Calculated properties

## PtRhO$_{2}$ [R-3m, no. 166]
r²SCAN results
remark: doubtful: two programs disagree under PBEsol
lattice constant c: 18.27 Å